First-principles data

BaIrP (Cmce)
functional: r2SCAN meta-GGA
L* value: 70
CIELAB a*: -1
colour coordinate b*: 3
chroma (C*_ab): 3

Sc4NiZn3 (P4/mmm)
functional: r2SCAN meta-GGA
L* value: 71
CIELAB a*: 2
colour coordinate b*: 0.00
chroma (C*_ab): 2

Ni5SbAs (P4/mmm)
functional: r2SCAN meta-GGA
L* value: 78
CIELAB a*: -1
colour coordinate b*: 10
chroma (C*_ab): 10

Heusler AgAuZn2
functional: r2SCAN meta-GGA
L* value: 84
CIELAB a*: 24
colour coordinate b*: 8
chroma (C*_ab): 25

CoNiRhPt (I-4m2)
functional: r2SCAN meta-GGA
L* value: 87
CIELAB a*: 2
colour coordinate b*: 2
chroma (C*_ab): 3

HgSbP (P3m1)
functional: r²SCAN+rVV10
L* value: 84
CIELAB a*: -2
colour coordinate b*: -5
chroma (C*_ab): 5

Ti2Nb4Mo3 (P-3m1)
functional: r2SCAN meta-GGA
L* value: 81
CIELAB a*: 0.00
colour coordinate b*: 1
chroma (C*_ab): 1

ordered Y3SbTe1.5Se0.5 (C2/m)
functional: r²SCAN+rVV10
L* value: 56
CIELAB a*: 0.00
colour coordinate b*: -8
chroma (C*_ab): 8

W3Ir2N (P4132)
functional: r2SCAN meta-GGA
L* value: 82
CIELAB a*: 0.00
colour coordinate b*: 0.00
chroma (C*_ab): 0.00

BaPd3Al2 (P6/mmm)
functional: r2SCAN meta-GGA
L* value: 84
CIELAB a*: 0.00
colour coordinate b*: 10
chroma (C*_ab): 10

Cu2HfIn (P63/mmc)
functional: r2SCAN meta-GGA
L* value: 78
CIELAB a*: -3
colour coordinate b*: 7
chroma (C*_ab): 7

SrCa2MgAg4 (R-3m)
functional: r2SCAN meta-GGA
L* value: 88
CIELAB a*: 0.00
colour coordinate b*: -1
chroma (C*_ab): 1

Sc3HfZr4N8 (R-3m)
functional: r2SCAN meta-GGA
L* value: 91
CIELAB a*: -15
colour coordinate b*: 79
chroma (C*_ab): 80

L12 ScAl3 (Pm-3m)
functional: r2SCAN meta-GGA
L* value: 83
CIELAB a*: -3
colour coordinate b*: 0.00
chroma (C*_ab): 3

NbIrZn (P-62m)
functional: r2SCAN meta-GGA
L* value: 80
CIELAB a*: -1
colour coordinate b*: 3
chroma (C*_ab): 3

ordered Hf0.5Zr0.5ZnGa (P-3m1)
functional: r2SCAN meta-GGA
L* value: 75
CIELAB a*: 2
colour coordinate b*: 4
chroma (C*_ab): 4